Computed values

| Crystal | Space group | Functional | Remark | Mixing energy relative to CeNiAl4 and CeNiSi4 in the Cmcm structure [meV/atom] |
|---|---|---|---|---|
| Ce2Ni2Al3Si5 | Cm | OFR2 | doubtful: it includes the strain energy of another functional's geometry | -24.72 |